DFT results

Ag2In2TeSe3 (C2); HSE06 + spin-orbit coupling; undoped Seebeck coefficient at 600 K: -538 uV/K; undoped Seebeck coefficient at 900 K: -367 uV/K